When cubic cerium nitride (CeN) [No. 225] is calculated with optB86b-vdW, the unit cell volume is 127.3 Å³, the number of atoms in the cell is 8 and the volume per atom is 15.91 Å³. When InPbSb [P63mc] is calculated with DFT (PBEsol), the unit cell volume is 182.5 Å³, the number of atoms in the cell is 6 and the volume per atom is 30.41 Å³.